According to r²SCAN+U, ZnVP2O7 (space group P-1, #2) has a mean Bader basin volume (Zn) of 9.8 Å³, a mean Bader basin volume (V) of 10.6 Å³, a mean Bader basin volume (P) of 2.7 Å³ and a mean Bader basin volume (O) of 13.7 Å³. According to r²SCAN+rVV10, K6AlP3 (space group P21/m, #11) has a mean Bader basin volume (K) of 22.4 Å³, a mean Bader basin volume (Al) of 10.4 Å³ and a mean Bader basin volume (P) of 46.8 Å³.